We ran HSE06 with spin–orbit coupling on LaAsTe (space group Pnma) and found that its undoped Seebeck coefficient (300 K) is -135 μV/K, its undoped Seebeck coefficient (600 K) is -50 μV/K and its undoped Seebeck coefficient (900 K) is -19 μV/K.
When the (10-10) surface of Pd6Ge2Sb (space group P-62m) (t_film = 12.3 Å) is calculated with r2SCAN+SOC (remark: doubtful: it includes the strain energy of another functional's geometry), the surface energy is 1.34 J/m².
We ran r²SCAN on Mg5Zn2Sn (space group I4/mcm) and found that its interband ε2 (0.5 eV) is 106, its interband ε2 (0.75 eV) is 83, its interband ε2 (1 eV) is 74, its interband ε2 (1.25 eV) is 41, its interband ε2 (1.5 eV) is 32 and its interband ε2 (2 eV) is 21.
We ran MACE-MPA-0 (machine-learned potential) on FeNi2Ge (space group Fm-3m) and found that its lowest optical phonon at the zone centre (negative if imaginary) is 154.9 cm⁻¹.
When ZnSnP2O7 (space group P-1) is calculated with r²SCAN, the static dielectric constant is 7.9.
We ran HSE06 with spin–orbit coupling on Cu2ZnSnSe3S (space group Cm) and found that its electron mass in the lightest direction is 0.12 m_e, its electron mass in the heaviest direction is 0.13 m_e, its electron density of states mass is 0.11 m_e, its effective density of conduction states at 300 K is 9.7e+17 per cm³, its hole mass is 0.58 m_e and its hole mass in the lightest direction is 0.32 m_e.
We ran AM05 on Mg4Zr3TiO12 (space group P4/mmm) (at 2 GPa) and found that its calculated band gap is 0.38 eV.
We ran r2SCAN+U on cryolite-type sodium hexafluorochromate(III) and found that its bulk over shear modulus is 1.93, its longitudinal sound speed is 5.35 km/s, its transverse sound speed is 2.97 km/s, its mean sound speed is 3.30 km/s, its Debye temperature is 428 K and its minimum lattice thermal conductivity is 1.2 W/(m K).
We ran r²SCAN on the (110) surface of Hf2AlSi2 (space group Immm) (terminated by Al over Si and, on the other side, terminated by Si over 2 Hf) and found that its mean surface energy is 1.50 J/m² and its mean tensile surface stress averaged over directions is 2.0 N/m.
When Hf3AuIn2 (space group P4/mmm) is calculated with r²SCAN, the plasma frequency is 4.56 eV, the rms Fermi velocity is 5.53 ×10⁵ m/s, the resistivity times mean free path is 13.6 ×10⁻¹⁶ Ω m², the lowest plasma frequency is 4.10 eV, the highest plasma frequency is 4.77 eV and the resistivity times mean free path along best axis is 11.9 ×10⁻¹⁶ Ω m².
We ran r2SCAN+DMFT at 600 K with a fixed double counting, paramagnetic on Hf2Mn (space group Fd-3m) (double counting: fixed, kelvin: 600) and found that its paramagnet's gap by DMFT is 0.0 eV, its mass enhancement by DMFT is 1.35, its electronic heat capacity coefficient γ by DMFT, per formula unit is 4.8 mJ/(mol K²), its paramagnet's largest lasting local moment along one axis by DMFT is 0.46 μB and its largest instantaneous local moment along one axis by DMFT is 2.13 μB.
We ran r²SCAN on the (011) surface of ordered Ba1.5Ca0.5Sn (space group Ibam) (terminated by Sn over Ba) and found that its surface energy is 0.51 J/m².
In the lab, bulk Sc2O3 (cubic, Ia-3) shows a band gap of 6.0 eV. We ran HSE on the (100) surface of Gd2S3-type scandium(III) oxide (t_film = 8.4 Å) and found that its calculated smallest direct gap is 4.410 eV.
When Cs3PaSn2S6 (space group C2/m) is calculated with r2SCAN+rVV10 shifted to the HSE06 gap, the refractive index at long wavelengths is 2.47, the electronic permittivity is 6.08, the refractive index at 589 nm is 2.67, the birefringence at long wavelengths is 0.266, the birefringence at 589 nm is 0.380 and the onset of direct absorption at 1 per μm is 2.62 eV.
We ran r2SCAN+rVV10 on Pm-3m TiIr3(111) deposited on P21/c Pd7Se2(100) and found that its work of separation is 3.20 J/m², its shortest distance across is 2.58 Å and its contact potential is -8.32e-05 eV.
When Cu4Zr7S16 (space group R3m) is calculated with r²SCAN, the electrons per atom (filled shells, Cu 3d) is 9.7, the band centre from the valence band top (filled shells, Cu 3d) is -1.72 eV, the electrons per atom (filled shells, Zr 4d) is 2.6, the electrons per atom (filled shells, S 3p) is 4.7 and the band centre from the valence band top (filled shells, S 3p) is -3.12 eV.